First-principles data

Formula; Symmetry; System; Method; Remark; Result
Rb2Al2Se3S; P1; at 3 GPa; PBEsol; -; average volume per atom 26.3 Å3/atom
Sc3IrZn2; Cmmm; (130) surface, ending in 3 Sc over IrZn2; r2SCAN; -; workfunction 3.40 eV
BaPbF6; R-3; CB electrons; HSE06 with spin–orbit coupling; -; "thermopower S with 1e+18 carriers/cm³ at 300 K -462 μV K⁻¹; thermopower S with 1e+19 carriers/cm³ at 300 K -267 μV K⁻¹; thermopower S with 1e+20 carriers/cm³ at 300 K -102 μV K⁻¹; thermopower S with 1e+21 carriers/cm³ at 300 K -25 μV K⁻¹"
La2ScGa; P21/m; -; r2SCAN; -; "real part of the dielectric function at 633 nm -3.4; imaginary permittivity ε″ at 633 nm 24"
Pd2AuIn; P4/mmm; -; AM05; -; "mean density of states in a window of roughly ±0.2 eV centred on E_F 0.177 states/eV per atom; avg. Fermi velocity v_F 5.971 10⁵ m/s"
Y2MgPt3Ga4; P-4m2; -; r2SCAN; -; (ρλ)_max (worst transport axis) 38.6 ×10⁻¹⁶ Ω m²
Bi2CuHfS5; Cmc2_1; -; r²SCAN+rVV10; -; formation energy per atom -0.78 eV per atom
LaTh3As4; Cmmm; -; r²SCAN+rVV10; -; "lanthanum 5d occupation number per atom 2.1; lanthanum 4f occupation number per atom 0.2; mean energy of the filled lanthanum 4f states measured from the Fermi level -2.06 eV; thorium 6d occupation number per atom 2.6; thorium 5f occupation number per atom 0.5; mean energy of the filled thorium 5f states measured from the Fermi level -2.03 eV"
GaAl3P4; P-43m; vanadium atom occupying a Ga lattice site; r²SCAN with HSE06 band edges; -; "no. of unpaired e⁻ (charge +1) 1; no. of unpaired e⁻ (charge 0) 2; no. of unpaired e⁻ (charge -1) 3"
MnP-type ZrTe; -; -; PBEsol with spin–orbit coupling; -; "Eliashberg coupling constant λ 0.29; partial λ of the lowest three phonon branches relative to λ_tot 28 %; critical temperature for superconductivity 0.00 K; superconducting critical temperature T_c (anisotropic calculation) 0.00 K; phonon-enhanced Sommerfeld coefficient 2.7 mJ/(K² mol of formula units); sum of the spin-up and spin-down DOS at the Fermi energy 0.44 per eV per atom"
InGa7N8; Cm; -; r2SCAN; -; bulk modulus B 187 GPa
Nb3AlC2; P6_3/mmc; -; r2SCAN; -; "modulus of rigidity (G) 149 GPa; elastic modulus (E) 362 GPa; Poisson ratio (ν) 0.22; ρ 6.79 g/cm^3; bulk modulus under hydrostatic loading 213 GPa; universal anisotropy index A^U 0.06"
NaIn2Br3; Immm; -; EV93; -; "mean electronic dielectric constant ε_∞ 4.539; directionally averaged long-wavelength refractive index 2.131"
Y2PtAg; P2_1/m; -; r2SCAN; -; "unscreened plasma energy of the conduction electrons 3.61 eV; minimum principal-axis bare plasma energy ħω_p,min 2.95 eV; lowest plasmon excitation energy 11.99 eV; quasi-static Q_LSPR (−ε_1/ε_2) at 633 nm 0.52; absorptance averaged over the solar spectrum in the opaque limit 39 %; light transmittance τ_v of a 10 nm layer 41 %"
K2ZnZrSe3S; Pm; -; r2SCAN; -; net magnetic moment μ 0.00 μ_B/atom
PbSe(110) covered by AlSb(110); -; -; r²SCAN+rVV10; -; "work of separation 1.10 J/m^2; shortest film–substrate distance 2.44 angstrom"
Hf2CoCuSn2; P-4m2; -; r2SCAN; -; "ρ 10.44 g/cm^3; energy above the convex hull of competing phases -68 meV per atom; atomisation energy per atom 5.09 eV per atom"
WMoRh2; P4/mmm; -; PBEsol; -; formation energy per atom -0.20 eV per atom
Sr6BiO8; Fm-3m; -; r2SCAN; -; "unscreened plasma energy of the conduction electrons 1.23 eV; lowest plasmon excitation energy 0.61 eV; threshold photon energy ħω_ib for interband absorption 2.40 eV; transparency window width above the plasmon energy 1.78 eV; absorptance averaged over the solar spectrum in the opaque limit 89 %; light transmittance τ_v of a 10 nm layer 92 %"
Sr2AuSi3; Fmmm; -; r2SCAN; -; "elastic stiffness C11 185 GPa; elastic stiffness C12 24.2 GPa; elastic stiffness C13 43.4 GPa; elastic stiffness C22 106 GPa; elastic stiffness C23 23.5 GPa; elastic stiffness C33 185 GPa"
Tl3Ce2PuS6; C2/m; -; r²SCAN+rVV10; -; "closest Pu–S contact distance 2.81 angstrom; closest Ce–S contact distance 2.85 angstrom; closest Tl–S contact distance 3.23 angstrom"
MoFe2P12; Pbcn; Fe-site vacancy (V_Fe), growth conditions most conducive to defect formation; r²SCAN with HSE06 band edges; further charges may be stable; formation energy ΔE_f with the Fermi level at the center of the bandgap 3.03 eV
CoNi9Cu2; P4/mmm; -; r2SCAN; -; "ω_p 5.87 eV; root-mean-square Fermi velocity 3.97 ×10⁵ m/s; resistivity–mean free path product (ρλ) 8.08 ×10⁻¹⁶ Ω m²; smallest principal plasma frequency 5.82 eV; largest principal value of ω_p 5.90 eV; best-axis ρλ 7.80 ×10⁻¹⁶ Ω m²"
OsSbSe; P2_1/c; CB electrons; r²SCAN with spin–orbit coupling; The undoped crystal's own electrons and holes change the coefficient by 10 μV/K or more up to 10¹⁸ per cm³ at 900 K, and the second set's often at heavier doping and lower temperature too. Those values hang on the gap, and on giving electrons and holes the same relaxation time. r2SCAN usually makes a gap too narrow. HSE06 gives these bands a gap of 1.63 eV; "maximum PF/τ at 300 K 29 ×10¹⁰ W/(m K² s); maximum PF/τ at 600 K 43 ×10¹⁰ W/(m K² s); maximum PF/τ at 900 K 48 ×10¹⁰ W/(m K² s)"